Simulation summary

Task: estimate the DFT (PBE) result for HfSi₂GeO₈ (space group P1̄, no. 2).
Answer: unit-cell volume (12 atoms) 115.7 Å³

Task: estimate the DFT (PBE) result for γ-titanium monoaluminide (space group P4/mmm, no. 123).
Answer: unit-cell volume (2 atoms) 32.45 Å³ and volume per atom 16.22 Å³

Q: What does DFT (PBE) give for neptunium monobismuthide (space group P4/mmm, no. 123)?
A: The unit-cell volume (2 atoms) is 56.58 Å³.

Task: estimate the r2SCAN meta-GGA result for RbYTe2 (space group R3m).
Answer: unit-cell volume (hexagonal axes, 12 atoms) 454.0 Å³

Q: What does PET-MAD-S 1.6 (machine-learned potential) give for Al3GaN4 (space group P-43m)?
A: The unit-cell volume (8 atoms) is 85.42 Å³.

Q: What does PET-MAD-S 1.6 (machine-learned potential) give for La4O3S3 (space group P2/m)?
A: The unit-cell volume (10 atoms) is 219.0 Å³.

Q: What does r2SCAN meta-GGA give for Nb₇RuSi₈O₃₂ (space group I4̄2m, no. 121)?
A: The unit-cell volume is 1025 Å³ and the number of formula units Z is 2.

Task: estimate the DFT (PBE) result for Nb₂PbSrO₆ (space group P4/mmm, no. 123).
Answer: unit-cell volume 135.2 Å³ and number of atoms in the cell 10

Q: What does r2SCAN meta-GGA give for Ti2VCoZnSi (space group Pmmn)?
A: The unit-cell volume is 1004 Å³ and the number of atoms in the cell is 72.

Q: What does r2SCAN meta-GGA give for LuLiTe₂ (space group P3m1, no. 156)?
A: The unit-cell volume (Z = 1) is 121.5 Å³ and the volume per atom is 30.37 Å³.

Task: estimate the r2SCAN meta-GGA result for ZnTi₂N (space group R3̄m, no. 166).
Answer: unit-cell volume (hexagonal axes) 155.6 Å³ and number of atoms in the cell 12

Q: What does DFT (PBEsol) give for CaCdZn3Se5 (space group Imm2)?
A: The unit-cell volume is 511.1 Å³ and the number of atoms in the cell is 20.

Q: What does DFT (PBEsol) give for MnP-type iron monoarsenide?
A: The unit-cell volume is 103.3 Å³ and the number of atoms in the cell is 8.

Q: What does PET-OMat-S (machine-learned potential) give for Hf4Ni7PdSn4 (space group P-43m)?
A: The unit-cell volume is 251.8 Å³ and the number of formula units Z is 1.

Task: estimate the DFT (PBE) result for Ca2ZrSnO6 (space group P4/mmm).
Answer: unit-cell volume 139.9 Å³, number of formula units Z 1 and volume per atom 13.99 Å³

Q: What does r2SCAN+rVV10 give for Rb4Ce3PaS8 (space group R-3m)?
A: The unit-cell volume (hexagonal axes, 48 atoms) is 1401 Å³.